DFT results

PaRuPH (P4/nmm) | r2SCAN meta-GGA | volume of the conventional unit cell 109.8 Å³ | number of atoms in the cell 8